Simulation summary

LaTa2Ge2 (I4/mmm) by r²SCAN -> convex hull distance ΔE_hull 21 meV per atom, atomization energy per atom 6.12 eV/atom, Fermi-level density of states 0.32 per eV per atom, bare Sommerfeld coefficient 3.80 mJ/(mol K²), calculated density 10.36 g/cm^3, formation energy per atom including spin-orbit coupling -0.597 eV/atom